Calculated properties

| crystal | space group | case | theory | result | measured |
|---|---|---|---|---|---|
| Fe4Al3Si | No. 123 | - | r2SCAN meta-GGA | width of the hyperbolic energy window 0.00 eV; metric chroma (C*) 3; CIE 1976 lightness (L*) 74; CIE a* 1; CIELAB yellow-blue coordinate b* 2; smallest principal plasma frequency ħω_p 1.80 eV | - |
| In3SnBr5 | No. 19 | - | HSE06 hybrid DFT | calculated direct band gap 2.74 eV; calculated SOC-corrected band gap 2.58 eV; calculated minimum vertical band gap in the presence of SOC 2.67 eV | - |
| cubic GaP(110)/zinc-blende AlSb(110) heterointerface | - | - | r²SCAN+rVV10 with HSE06 band edges | valence band lineup (GaP measured from AlSb) -0.498 eV; conduction band lineup (GaP measured from AlSb) 0.160 eV | - |
| TmPtIn | P-62m | - | r2SCAN meta-GGA | phonon energy at 50% accumulation of the 77 K electrical resistivity 10 meV | - |
| Mn2NiSb6 | P-31m | - | r2SCAN meta-GGA | net magnetic moment μ 0.00 Bohr magnetons per atom | - |
| calcium ferrite-type SrIn2O4 | - | neutral vacancy on the strontium sublattice (V(Sr)), strontium-rich environment | r2SCAN meta-GGA | formation energy E_f 8.51 eV | - |
| Ba7SiN6 | No. 60 | - | r2SCAN meta-GGA | V/N 21.5 Å3/atom | - |
| CsAs3O8 | C2/c | - | r2SCAN meta-GGA | single-crystal elastic constant C46 -0.1 GPa | - |
| ErCl3 | No. 12 | - | vdW-DF2 | formation energy per atom -2.58 eV atom⁻¹ | formation enthalpy -237.69 kcal/mol (298 K, solution calorimetry) |
| Sc5Ru6Sn | Cmmm | - | r2SCAN meta-GGA | optical absorption per unit volume of a small spherical particle in water between 400 and 700 nm 13 μm²/μm³; optical absorption per unit volume of a small spherical particle in water between 700 and 1350 nm 10 μm²/μm³ | - |
| Rb2KScH6 | Fm-3m | - | r²SCAN shifted to the HSE06 gap | optical absorption edge at 10 μm⁻¹ (direct transitions only) 4.42 eV; direct-transition absorption coefficient α(589 nm) 0.00 per μm; ideal solar conversion efficiency of a 0.5 micron thick PV cell without phonon-assisted absorption 0.0 % | - |
| MgZn4O5 | Cmc21 | - | r2SCAN meta-GGA | mass per unit volume 5.14 g/cm^3; formation energy ΔE_cp relative to the most competing phases 20 meV per atom; cohesive energy 4.06 eV atom⁻¹ | - |